First-principles data

compound  space group  case  theory  magnetic moment [μ_B/atom]
intermetallic CoPdNi4  P3m1  ε_[11-20] = -1.2%, uniaxial  r2SCAN+rVV10  0.9
dittmarite-type KMgPO4·H2O  -  -  r2SCAN meta-GGA  0.0
intermetallic Co3NiCu2  P4mm  -  SCAN+rVV10  1.0
Ac2OsO6  P21/c  -  r2SCAN meta-GGA  0.0
BiRuTcO6  P-31c  -  r2SCAN meta-GGA  0.0
Re2O4Cl5  P1  -  r2SCAN+rVV10  0.1
CuHg2TeO6  C2/m  -  r2SCAN+U  0.0
MnFe3  Pm-3m  -  r2SCAN meta-GGA  0.7
LaGd2Mg3Ir2Pt  Amm2  -  r2SCAN meta-GGA  0.0
ordered AlAs0.8P0.2  C2  -  r2SCAN+rVV10  0.0
Sr2ZnUS5  Cmc21  -  r2SCAN meta-GGA  0.0
strontium calcium magnesium telluride SrCa2MgTe4  R-3m  -  r2SCAN meta-GGA  0.0
titanium indium aluminum oxide TiIn2AlO6  R3  +2% equibiaxial strain in (0001)  r2SCAN-L  0.1
lithium titanium tungsten oxide LiTiWO4  P4122  -  r2SCANh  0.0
Ag2BeSiTe4  I-4  -  r2SCAN meta-GGA  0.0
rubidium cadmium manganese chloride RbCdMnCl5  C2/c  -  r2SCAN+U+rVV10  0.0